First-principles data

CaYNi₄Si₄ [Cmmm], Au_Ni, site fraction 1/12 by r2SCAN → substitution energy 0.72 eV
Bi₂Se₃O₁₀ [C2/c], Cd_Bi, site fraction 1/4 by PBEsol → substitution energy 2.12 eV
MnNi₃S₄ [P4̄3m], N_S, site fraction 1/16 by r2SCAN+rVV10+SOC → substitution energy 1.77 eV
ordered CuGaSe₀.₅Te₁.₅ [C2], Zn_Ga, site fraction 1/8 by r2SCAN → substitution energy 0.04 eV
CsIF₆ (cesium hexafluoroiodate(V)) [R3̄], S_F, site fraction 1/18 by LDA (remark: doubtful: it includes the strain energy of another functional's geometry) → substitution energy 4.93 eV
Ta₂W₃S₈Se₂ [P1], Sb_Ta (site 2 of 2), site fraction 1/4 by HSE06+D3(BJ) → substitution energy 5.62 eV
Sc₂Te₃ (scandium sesquitelluride) [P1̄], Hf_Sc (site 2 of 5), site fraction 1/16 by PBEsol → substitution energy 1.08 eV
stannite-type CZGSe, Ti_Cu, site fraction 1/8 by PET-OMat-S (machine-learned potential) → substitution energy -0.35 eV
ordered CaSn₀.₅Ge₀.₅Te₂ [P2/m], Pb_Sn, site fraction 1/4 by r2SCAN+rVV10 → substitution energy -0.47 eV
Ba₃Ti₄O₉ [R3̄m], Cs_Ba (12-fold site), site fraction 1/6 by optB88-vdW (remark: doubtful: it includes the strain energy of another functional's geometry) → substitution energy 2.00 eV
chalcopyrite copper aluminum sulfide, Te_Al, site fraction 1/8 by r2SCAN → substitution energy 5.12 eV
1T-niobium disulphide, Ni_Nb, site fraction 1/9 by rVV10 → substitution energy 2.74 eV
NbRhAs₂ [Pnma], Au_Rh, site fraction 1/8 by r2SCAN+rVV10 → substitution energy 1.31 eV
ordered Ba₀.₅Ca₀.₅ [R3̄m], Sr_Ca, site fraction 1/16 by PET-OMat-S (machine-learned potential) → substitution energy -0.08 eV
Mg₂Pd₃Sn₂ [R3m], Cd_Pd (site 2 of 3), site fraction 1/12 by optB86b-vdW (remark: doubtful: it includes the strain energy of another functional's geometry) → substitution energy 1.86 eV
ZrSiC₂ [P3m1], Ta_Zr, site fraction 1/9 by HSE06 (remark: doubtful: it includes the strain energy of another functional's geometry) → substitution energy 0.66 eV
GaAl₆As₇ [R3], Si_As (site 1 of 3), site fraction 1/28 by GAM (remark: doubtful: it includes the strain energy of another functional's geometry) → substitution energy 1.73 eV
L12 TiRh₃, Fe_Ti, site fraction 1/8 by PBEsol → substitution energy 2.51 eV